Computed values

In experiments on Ti2O3 (R-3c), the shear modulus is 94.5 GPa and the Poisson's ratio is 0.303 (α-Al2O3 type, 300 K, Hill average of single-crystal constants, ultrasonic pulse). At the rVV10 level, alpha-titanium(III) oxide shows an isotropic shear modulus of 85.4 GPa, an isotropic Young's modulus of 226 GPa, an isotropic Poisson's ratio of 0.325, an elastic constant C11 of 333 GPa, an elastic constant C12 of 162 GPa and an elastic constant C13 of 162 GPa. In the lab, CsCl (Pm-3m) shows a shear modulus of 10 GPa, a Young's modulus of 25 GPa (cubic, polycrystal, 293 K), a Poisson's ratio of 0.27, a C11 of 36.83 GPa (CsCl type, single crystal, 286 K, adiabatic) and a C12 of 8.93 GPa (single crystal, 286 K). According to PBE0, α-cesium chloride (space group Pm-3m, cubic) has an isotropic shear modulus of 8.62 GPa, an isotropic Young's modulus of 21.9 GPa, an isotropic Poisson's ratio of 0.268, an elastic constant C11 of 34.6 GPa, an elastic constant C12 of 6.3 GPa and an elastic constant C13 of 6.3 GPa.